Calculated properties

RuO₄ (#15), uniaxial [100] strain of +1.5%; r2SCAN+D3(BJ); longest distance from Ru to its first shell of neighbours: 1.689 Å; mean transverse strain: -0.320 %